DFT-r2SCAN run on Ni9SiSb2 (space group P4/mmm, no. 123) finished: modulus of rigidity (G) = 82 GPa, Young's modulus = 217 GPa
DFT-r2SCAN run on ordered Na0.5Li0.5AlTe2 (space group Pc, no. 7) finished: calculated bandgap energy = 2.86 eV
r2SCAN+rVV10 run on Rb4BiNp3Te8 (space group R-3m, no. 166) finished: me* (DOS) = 0.96 m_e, effective density of states in the conduction band at 300 K = 2.4e+19 per cm³, splitting between the lowest CB and the next like-spin CB = 0.02 eV, energy separation to the opposite-spin conduction band minimum = 0.03 eV, hole effective mass = 0.78 m_e, density of states effective mass of holes = 1.0 m_e
DFT-r2SCAN run on Ti3Ni4Sb4 (space group I-42m) finished: elastic constant C11 = 216 GPa, elastic constant C12 = 83.4 GPa, elastic constant C13 = 80.7 GPa, elastic constant C33 = 209 GPa, elastic constant C44 = 69.4 GPa, elastic constant C66 = 74.0 GPa
DFT-r2SCAN run on (1 0 -1) Sr2LuIrO6 surface (space group P21/c, no. 14), terminated by O over O and O finished: surface energy = 1.48 J/m²
DFT-r2SCAN run on TiSnSe2 (space group P63/mmc, no. 194) finished: Se 4p-band center vs. EF (occupied states) = -3.32 eV
DFT-r2SCAN run on HfCuSiAs (space group P4/nmm, no. 129) finished: rms vibrational amplitude of arsenic in the c direction at 298 K = 0.075 Å, u_rms of As perpendicular to c at 298 K = 0.063 Å
r2SCAN+U run on Tl4MnPu3O12 (space group Im-3m) finished: size of the spin moment per manganese atom with spin-orbit interaction included = 4.31 μB, size of the spin moment per plutonium atom with spin-orbit interaction included = 1.96 μB, size of the spin moment per oxygen atom with spin-orbit interaction included = 0.11 μB, total spin moment (SOC included) = 10.64 μB per formula unit
r2SCAN+rVV10 run on Ba5CaTe6 (space group C2/m, no. 12) finished: Pugh ratio (K/G) = 1.73, longitudinal sound velocity = 3.44 km/s, S-wave velocity VS = 1.96 km/s, average sound velocity = 2.18 km/s, TD = 188 K, minimal lattice thermal conductivity (k_min) = 0.34 W/(m·K)
r2SCAN with HSE06 band edges run on BiZn2VO6 (space group P-1, no. 2), Al_Zn, atomic position 2i: 0.28, 0.91, 0.59 (remark: further charges may be stable) finished: FWHM at 300 K of the luminescence from hole capture by a centre of charge 0 = 0.61 eV
r2SCAN with HSE06's shift run on non-crystalline Si-B-Ca-Al-O (cation ratio Si:B:Ca:Al = 30:25:25:20) (remark: a learned potential made the glass) finished: calculated band gap energy by the Tauc method = 6.74 eV, refractive index at 633 nm = 1.582
r2SCAN+rVV10 run on TiTa2 (space group P-3m1, no. 164) finished: incompressibility = 168 GPa
DFT-HSE06 run on Mn3BrCl7 (space group P3m1, no. 156) finished: calculated Eg (one spin channel) = 4.71 eV
DFT-r2SCAN run on FeNiGe (space group P63/mmc) finished: ρλ along the worst axis = 26.7 ×10⁻¹⁶ Ω m²
r2SCAN+rVV10 with HSE06 band edges run on MgCd4S5 (space group R3m), Al on Mg's site, in the growth that favours it most finished: energy of formation for net charge +1 with the electron chemical potential at the VBM = -1.72 eV, energy of formation for net charge 0 with the electron chemical potential at the VBM = 0.63 eV
DFT-HSE06 run on Hf2N2S (space group P-3m1) finished: calculated bandgap energy = 1.76 eV